Computed values

According to AFQMC on the volume (with the RPA's size correction), Sr2AuSb (Fm-3m) has an AFQMC bulk modulus of 46 GPa, an AFQMC equilibrium volume of 30.00 Å³/atom and a relative AFQMC correction to the equilibrium volume of -0.2 %.